Calculated properties

Compound & Space group & Functional & Result \\
\hline
monoclinic Co4Ge6SnSi & Cm & PBEsol & volume of the conventional unit cell (24 atoms) 345.0 Å³ \\
Li3Ni5FeO9 & C2/m & r²SCAN+U & volume of the unit cell 632.9 Å³; number of atoms in the cell 72 \\
tetragonal vanadium monoxide (VO) & P4/nmm & r2SCAN & cell volume V (Z = 2) 35.11 Å³ \\
cubic gallium(III) phosphide (GaP) & Pa-3 & PBEsol & conventional cell volume (Z = 8) 294.2 Å³; volume per atom 18.38 Å³ \\
orthorhombic NiCuAl3 & Imm2 & r2SCAN & cell volume (10 atoms) 130.1 Å³ \\
BaSc2ZrO6 & P4/mmm & r2SCAN & unit-cell volume (Z = 1) 129.0 Å³ \\
monoclinic BiPd & P21/c & r2SCAN & unit cell volume (Z = 8) 343.8 Å³ \\
rhombohedral MnCo3Si4 & R3 & PET-OMat-S (machine-learned potential) & cell volume V (hexagonal axes) 265.1 Å³; number of formula units Z 3; volume per atom 11.05 Å³ \\